Zr2BeAl3 (space group P63/mmc); r2SCAN; unit cell volume (12 atoms) 199.3 Å³
LaScIn2 (space group P4/mmm); r2SCAN; unit cell volume 105.8 Å³; number of atoms in the cell 4; volume per atom 26.44 Å³
BAl2PAs2 (space group P3m1); PET-OMat-S (machine-learned potential); unit cell volume 117.0 Å³; number of formula units Z 1; volume per atom 19.50 Å³
AlSeAt (space group C2/m); rVV10; unit cell volume (12 atoms) 404.7 Å³
Sr2BeSi2O7 (space group P-421m); r2SCAN; unit cell volume (24 atoms) 300.2 Å³
LaNb3Pb (space group P4/nmm); r2SCAN; unit cell volume 244.3 Å³; number of atoms in the cell 10; volume per atom 24.43 Å³
AlGa3Se3S2 (space group Cm); PBEsol; unit cell volume 357.2 Å³; number of formula units Z 2
CdTe; r2SCAN+rVV10; unit cell volume (8 atoms) 277.2 Å³
BaCuO2 (space group I4/mmm); r2SCAN; unit cell volume 491.2 Å³; number of formula units Z 8
SrLaAlO4 (space group I4mm); r2SCAN; unit cell volume (14 atoms) 177.5 Å³
HfPb2GeO8 (space group Cmm2); SevenNet-l3i5 (machine-learned potential); unit cell volume (Z = 2) 309.3 Å³
YAl3B2N6 (space group Cm); PBEsol; unit cell volume (Z = 2) 254.0 Å³